According to r2SCAN+U, BiF6MnNa (P-31c) has an EFG tensor eigenvalue Vzz for Na of 0.31 ×10²¹ V/m², a sodium electric field gradient (EFG) asymmetry parameter of 0.00, a magnitude of e²qQ/h at the Na site of 0.787 MHz, a highest Na NQR frequency of 0.393 MHz, an EFG tensor eigenvalue Vzz for Bi of -0.80 ×10²¹ V/m² and a bismuth electric field gradient (EFG) asymmetry parameter of 0.14.
At the r²SCAN level, AsBa2InPt6 (R-3m) shows a minimum Pt–As interatomic distance of 2.45 angstrom, a minimum Pt–In interatomic distance of 2.67 angstrom and a minimum Ba–Pt interatomic distance of 3.31 angstrom.
At the G0W0 with spin-orbit coupling level, MoN4Si (P-6m2) shows a calculated bandgap energy of 1.93 eV.
According to HSE, sodium tetrahydroxocuprate(II) (Pna2_1) has a calculated minimum direct band gap of 4.41 eV.